Computed values

[vdW-DF-cx] ψ-In2Au3: unit cell volume = 104.2 Å³, number of formula units Z = 1
[r2SCAN+U] BaV2O14H2Se4 in P2_1/c: unit cell volume (Z = 2) = 607.2 Å³
[MACE-MPA-0 (machine-learned potential)] GaCoW4S8 in F-43m: unit cell volume = 968.5 Å³, number of formula units Z = 4, volume per atom = 17.30 Å³
[r2SCAN] AgPtCa in Imma: unit cell volume = 238.4 Å³, number of atoms in the cell = 12, volume per atom = 19.87 Å³
[SevenNet-0 (machine-learned potential)] Ga4MgCdO8 in F-43m: unit cell volume = 638.3 Å³, number of formula units Z = 4
[vdW-DF2] CdK2SbH in P2_1/m: unit cell volume (Z = 2) = 312.9 Å³
[MS-PBEl] AuNb3 in Pm-3n: unit cell volume = 140.3 Å³, number of atoms in the cell = 8
[PBE] CoFeF4 in Cmmm: unit cell volume = 146.9 Å³, number of atoms in the cell = 12, volume per atom = 12.25 Å³
[r2SCAN] In3Ga5As8 in P3m1: unit cell volume = 398.0 Å³, number of formula units Z = 1
[r2SCAN] Sr2Cs3F7 in I4/mmm: unit cell volume = 550.3 Å³, number of atoms in the cell = 24, volume per atom = 22.93 Å³
[r2SCAN+rVV10] MnNb2 in I4/mcm: unit cell volume = 194.5 Å³, number of atoms in the cell = 12
[r2SCAN] BeRaSiS4 in I-4: unit cell volume (14 atoms) = 328.0 Å³
[r2SCAN+U] Ti3NiO8 in Cmmm: unit cell volume = 240.2 Å³, number of formula units Z = 2, volume per atom = 10.01 Å³
[r2SCAN] RhOsAs2 in P2_1/m: unit cell volume = 125.5 Å³, number of formula units Z = 2
[MACE-MPA-0 (machine-learned potential)] CuPbTe2 in P4/nmm: unit cell volume (8 atoms) = 242.5 Å³
[r2SCAN+rVV10] BiLa3Te2 in Cmmm: unit cell volume (24 atoms) = 830.4 Å³
[r2SCAN] TiZrMg2O6 in C2/m: unit cell volume = 219.5 Å³, number of formula units Z = 2
[PBE] HfTiSr2O6 in Amm2: unit cell volume = 267.9 Å³, number of formula units Z = 2, volume per atom = 13.39 Å³
[PBEsol] B1 zinc selenide: unit cell volume (8 atoms) = 146.1 Å³, volume per atom = 18.26 Å³
[PBE] GeScSbSe2Te2 in I-4m2: unit cell volume (14 atoms) = 399.3 Å³, volume per atom = 28.52 Å³
[PBEsol] BiAgNa2 in Cmcm: unit cell volume (Z = 4) = 428.8 Å³
[r2SCAN+rVV10] GaAgCs2F6 in R-3m: unit cell volume (hexagonal axes) = 1052 Å³, number of formula units Z = 6
[TM] AuPtSc in I4mm: unit cell volume = 104.4 Å³, number of atoms in the cell = 6, volume per atom = 17.40 Å³
[r2SCAN+rVV10] MgLi2Br4 in Cmmm: unit cell volume = 322.3 Å³, number of formula units Z = 2
[PBEsol] Al2CdSe3Te in P1: unit cell volume (Z = 1) = 188.3 Å³, volume per atom = 26.91 Å³
[r2SCAN] Al2InBSb4 in P-4m2: unit cell volume = 222.8 Å³, number of atoms in the cell = 8
[r2SCAN] Bi3Ga3Au4 in P3m1: unit cell volume = 234.9 Å³, number of atoms in the cell = 10
[PBE] NiAs-type chromium antimonide in P6_3/mmc: unit cell volume (4 atoms) = 81.12 Å³, volume per atom = 20.28 Å³
[r2SCAN] SnSc2S in R3m: unit cell volume (hexagonal axes) = 248.6 Å³, number of formula units Z = 3
[PBEsol] ZnBeS2 in Pmn2_1: unit cell volume (Z = 2) = 132.2 Å³
[r2SCAN] BaCdCu2Zn in F222: unit cell volume (20 atoms) = 434.2 Å³
[r2SCAN] Sr5BaAs3 in P-1: unit cell volume = 2598 Å³, number of formula units Z = 8, volume per atom = 36.09 Å³